First-principles data

crystal & space group & theory & volume of the unit cell (hexagonal axes) [Å³] & number of atoms in the cell \\
\hline
Sn2Si3 & R-3m & PET-OMAD-S (machine-learned potential) & 762.6 & 30 \\